r2SCAN gives scandium dioxide (ScO2) (C2/m) an rms atomic displacement of scandium per Cartesian direction at 0 K of 0.039 Å and an rms atomic displacement of oxygen per Cartesian direction at 0 K of 0.052 Å.